{"formula": "PbHfO3/Ba0.5Pb0.5SnO3 on Ba0.5Pb0.5SnO3(001)", "xc": "a dielectric-dependent hybrid with spin–orbit coupling", "hole barrier from the first layer into the second [eV]": 0.858, "calculated first layer's gap [eV]": 3.560, "calculated second layer's gap [eV]": 3.025}
{"formula": "hexagonal Pd-Hf-Ga compound Pd2HfGa", "sg": "P63/mmc", "xc": "PBEsol", "density [g/cm³]": 11.58, "energy above competing phases [meV/atom]": 26, "states at Fermi level [per eV per atom]": 0.55}
{"formula": "rhombohedral AgCoS2 (silver cobalt sulfide)", "sg": "R3m", "xc": "r2SCAN", "spontaneous polarisation [μC/cm²]": 12.3, "switching barrier upper bound [meV/atom]": 54.7, "polar well depth upper bound [meV/atom]": -44.8, "ideal switching field upper bound [MV/cm]": 128, "non-polar reference's energy above the crystal [meV/atom]": -44.8}
{"formula": "orthorhombic Fe-Pt-Pd-Rh compound Fe2PtPd3Rh2", "sg": "Pmmm", "xc": "PET-OMat-S (machine-learned potential)", "shear modulus (Hill average) [GPa]": 80.37, "Young's modulus (Hill average) [GPa]": 204.0, "Poisson's ratio (Hill average)": 0.269, "longitudinal speed of sound in a polycrystal [km/s]": 4.599, "transverse speed of sound in a polycrystal [km/s]": 2.586, "elastic Debye temperature [K]": 352.4}